{"compound": "BaAuSn3", "space_group": "I4mm", "method": "vdW-DF3-opt2", "unit-cell volume [Å³]": 285.9, "number of atoms in the cell": 10, "volume per atom [Å³]": 28.59}
{"compound": "ordered CdSn0.5Si0.5As2", "space_group": "I-4, #82", "method": "r2SCAN+rVV10", "cell volume (16 atoms) [Å³]": 412.2}
{"compound": "LaNiGe2", "space_group": "Pnma", "method": "GGA-PBEsol", "volume of the unit cell [Å³]": 304.0, "number of formula units Z": 4}
{"compound": "In3PAs2", "space_group": "Imm2", "method": "PBE+D3", "unit cell volume [Å³]": 337.8, "number of atoms in the cell": 12, "volume per atom [Å³]": 28.15}